When Na2SeF6 [P-31m] is calculated with r2SCAN + spin-orbit coupling, the magnitude of the valence-band spin splitting is 0.00 meV, the valence-band linear Rashba/Dresselhaus spin-splitting coefficient is 0.00 eV Å, the magnitude of the conduction-band spin splitting is 0.00 meV and the conduction-band spin-splitting constant α is 0.00 eV Å.